Computed values

compound; space group; system; functional; result
Pt₈Cu₃AgGa₄; Immm, no. 71; at 10 GPa; r2SCAN; "longest distance from Cu to its first shell of neighbours 2.925 Å; change in volume -4.202 %"
La3YN4; Pm-3m; -; r2SCAN; "electron density of states mass 0.63 m_e; effective density of conduction states at 300 K 1.3e+19 per cm³; distance to the next conduction band 0.00 eV; hole mass 0.62 m_e; hole density of states mass 1.1 m_e; effective density of valence states at 300 K 3.1e+19 per cm³"
CaThRh4; F-43m; -; r2SCAN; "colour CIELAB (L*) 81; colour CIELAB (a*) 7; colour CIELAB (b*) 5; colour CIELAB (C*) 9"
Mg₂MnAsO₆; P1, no. 1; -; r2SCAN+U; "elastic constant (C44) 92.1 GPa; elastic constant (C55) 108 GPa; elastic constant (C66) 110 GPa; elastic constant (C14) -0.7 GPa; elastic constant (C15) -11.8 GPa; elastic constant (C16) 21.0 GPa"
ScHf₂As; Cmcm, no. 63; -; PBEsol; density of states within about 0.4 eV of the Fermi level 0.786 states/eV per atom
ordered Cs₀.₅Rb₀.₅CaAs; P4mm, no. 99; -; LDA; mean electron effective mass 0.23 m_e
film of YS on c-BN(110); -; -; r2SCAN; interface energy 2.58 J/m²
manganese metavanadate; C2/m, no. 12; -; r2SCAN+U; "bulk over shear modulus 1.44; longitudinal sound speed 4.58 km/s; transverse sound speed 2.75 km/s; mean sound speed 3.04 km/s; Debye temperature 385 K; minimum lattice thermal conductivity 1.0 W/(m K)"
KFeSeS; C2, no. 5; -; r2SCAN+rVV10 shifted to the HSE06 gap; "refractive index at 589 nm (along b) 2.54; refractive index at 589 nm (at 37° from a) 2.66; refractive index at 589 nm (at 14° from c) 2.94"
ZnPd2S3; I-4m2; -; r2SCAN; volume 19.2 Å³/atom
Ti₂O₂F₃; Cc, no. 9; -; r2SCAN+U and HSE06; "strongest infrared line 614 cm-1; strongest infrared line's intensity 637 km/mol; total infrared intensity 7411 km/mol; highest polar longitudinal frequency 831 cm-1"
NbCo₂Ga; Fm-3m, no. 225; -; r2SCAN; calculated band gap 0.00 eV
LiTiRhSi; F-43m, no. 216; -; LDA; "hole mass (harmonic mean over directions) 1.092 m_e; shear modulus (Hill average) 95.80 GPa; Young's modulus (Hill average) 243.6 GPa; elastic constant C11 252.7 GPa; elastic constant C12 139.9 GPa"
Na₂CuSiS₄; I-4, no. 82; -; HSE06; sizes of the largest moments within atomic spheres (Cu) 0.50 μB
inverse Heusler Mn2CoSi; F-43m; -; PBEsol+DMFT; "largest lasting moment of a d shell in the paramagnet 2.766 μB; largest instantaneous moment of a d shell 3.096 μB"
Cd(BF₄)₂; C2/c, no. 15; -; r2SCAN; formation energy -2.92 eV/atom